Calculated properties

Task: estimate the r2SCAN+rVV10 result for NbSbTi (Pnma, No. 62) (remark: doubtful: it includes the strain energy of another functional's geometry).
Answer: total-energy difference E − E_I4mm -21.51 meV/atom